[GGA-PBEsol] Rb2Si2Se5 (space group C2/c), Te substituting for Se (site 2 of 6), 1 in 20: calculated width of the largest electronic gap close to E_F = 2.346 eV, calculated gap between the highest occupied and lowest unoccupied levels = 2.346 eV
[r2SCAN meta-GGA] Ag3Au8Al2 (space group P2/m, No. 10): Fermi-level DOS including spin-orbit effects = 0.29 per eV per atom
[optB88-vdW] tin disulfide (space group R-3m, No. 166), lattice parameters set to ZrS2 values: lowest optical phonon frequency at Γ (imaginary shown as negative) = 183.8 cm-1
[the study of a defect in HSE06 (with r2SCAN+rVV10's lattice and size correction)] BaBi2O4 (space group C2/m, No. 12), Nb_Bi defect: E_C − E_D (HSE06) = 1.16 eV, HSE06 trap depth of the deepest defect level, relative to the nearest band edge = 1.16 eV
[r2SCAN+DMFT at 600 K with a fixed double counting] LuMn2Al4 (space group I4/mmm), double counting: fixed, bands: r2scan, kelvin: 600: spectral weight on magnetic ions normalised to the total at the poorer edge of the DMFT energy gap, assigned 0 if there is no gap or a broad band sets it = 0.00 %
[r2SCAN+rVV10] ordered In0.25Ga0.75Se (space group P6_3mc, No. 186), T = 600 K: median mean free path (MFP) of heat-conducting phonons = 39 nm, median heat-carrier speed = 1.8 km s⁻¹, median τ_ph (heat carriers) = 17 ps
[r2SCAN with spin–orbit coupling] Sr2InAlS5 (space group Cmc21), electrons: S at carrier concentration 1e+18 cm⁻³ and T = 600 K = -551 uV/K, S at carrier concentration 1e+19 cm⁻³ and T = 600 K = -359 uV/K, S at carrier concentration 1e+20 cm⁻³ and T = 600 K = -204 uV/K, S at carrier concentration 1e+21 cm⁻³ and T = 600 K = -94 uV/K
[HSE06 hybrid DFT] Hf3Ni3Sb4 (space group I-43d, No. 220): calculated minimum direct band gap = 0.99 eV, calculated fundamental gap including spin–orbit effects = 0.71 eV, calculated minimum direct band gap with spin-orbit coupling = 0.93 eV
[r2SCAN+U] Ca2TaVO6 (space group P-1): G-modulus = 93.8 GPa, tensile modulus = 240 GPa, Poisson's coefficient ν = 0.28, volumetric mass density = 5.77 g/cm3, hydrostatic bulk modulus = 178 GPa, universal anisotropy index (5G_V/G_R + K_V/K_R − 6) = 0.18
[r2SCAN meta-GGA] Sc3Zr2Ni2 (space group C2/m): magnitude of e²qQ/h at the Ni site = 17.8 MHz, highest Ni NQR frequency = 9.04 MHz
[r2SCAN+rVV10 shifted to the HSE06 gap] BaBiSe2F (space group P4/nmm, No. 129): refractive index n (λ → ∞) = 3.59, ε_inf = 12.9, real refractive index (589 nm) = 4.79, long-wavelength Δn = 1.164, Δn(589 nm) = 2.396, photon energy at which the direct absorption coefficient reaches 1 μm⁻¹ = 1.05 eV
[r2SCAN+rVV10] glassy AlSrOx (Al:Sr = 79:21) (remark: a learned potential made the glass; this method failed its lab check; its conductivities tend to be low): Allen-Feldman thermal conductivity at 600 K = 1.23 W/mK
[HSE06 with spin–orbit coupling] α-tungsten carbide, hole transport: S at carrier concentration 1e+18 cm⁻³ and T = 900 K = 14 uV/K, S at carrier concentration 1e+19 cm⁻³ and T = 900 K = 14 uV/K, S at carrier concentration 1e+20 cm⁻³ and T = 900 K = 15 uV/K, S at carrier concentration 1e+21 cm⁻³ and T = 900 K = 30 uV/K
[r2SCAN meta-GGA] Hf2Al (space group I4/mcm, No. 140): ħω_p = 3.7 eV, root-mean-square Fermi velocity = 0.34 ×10⁶ m/s, spin-summed density of states at the Fermi energy = 0.92 per eV per atom, electron-phonon coupling parameter λ_ep = 0.55, electron-phonon coupling parameter for transport = 0.61, phonon energy at 50% of the integrated transport EPC strength λ_tr = 11 meV
[r2SCAN+rVV10] AgAlSnSe4 (space group I-4, No. 82), (211) facet: γ_surf = 0.59 J m⁻²
[WC] wurtzite cadmium telluride (space group P6_3mc, No. 186): elastic constant C33 = 71.86 GPa, elastic constant C44 = 11.68 GPa, Poisson's ratio from the Hill-averaged bulk and shear moduli = 0.350, longitudinal acoustic velocity (polycrystalline average) = 3.209 km s⁻¹, polycrystalline shear wave velocity = 1.540 km s⁻¹, Debye temperature derived from elastic moduli = 159.2 K [expt.: CdTe (sphalerite, F-43m): Debye temperature 163 K (0 K); CdTe (zincblende, F-43m): Poisson's ratio 0.41, longitudinal speed of sound 3.4 km/s (300 K), transverse speed of sound 1.7 km/s (300 K)]